DFT results

CeThO4 (#123); r²SCAN; compression modulus 194 GPa
AgCuSn (#44); PET-OMat-S (machine-learned potential); compression modulus 77 GPa
phenacite-type Li2MoO4; r²SCAN; compression modulus 47 GPa
Ni2NbSn (#194); r²SCAN; compression modulus 186 GPa
kyawthuite (BiSbO4) (C2/c); r²SCAN; compression modulus 99 GPa
Zr2Fe3Al (P63/mmc); PBEsol; compression modulus 164 GPa
Ta5Ge3 (#140); r²SCAN; compression modulus 215 GPa
C8H24Ge4MnN2S10 (#82); r²SCAN+rVV10; compression modulus 18 GPa